Task: estimate the DFT-r2SCAN result for monoclinic ScPd$_{3}$Ge$_{2}$ (C2/m).
Answer: formation energy -0.69 eV per atom

Q: What does r²SCAN+rVV10 give for monoclinic YSn$_{2}$S$_{3}$Cl (Cm)?
A: The formation energy is -1.22 eV per atom.